First-principles data

At the r²SCAN level, La2InSn5 in Pbam shows a colour CIELAB (L*) of 87, a colour CIELAB (a*) of 0.00, a colour CIELAB (b*) of 4 and a colour CIELAB (C*) of 4.

According to r²SCAN, Ag5 Ga5 Sr2 in Pmmm, #47 has a colour CIELAB (L*) of 83, a colour CIELAB (a*) of -2, a colour CIELAB (b*) of 1 and a colour CIELAB (C*) of 2.

At the r²SCAN level, Pd2 Pt1 Y1 in P4/mmm, #123 shows a colour CIELAB (L*) of 79, a colour CIELAB (a*) of -3, a colour CIELAB (b*) of -5 and a colour CIELAB (C*) of 6.

According to r²SCAN+rVV10, Nb2 Pd1 S6 in C2/m, #12 has a colour CIELAB (L*) of 66, a colour CIELAB (a*) of 0.00, a colour CIELAB (b*) of 0.00 and a colour CIELAB (C*) of 0.00.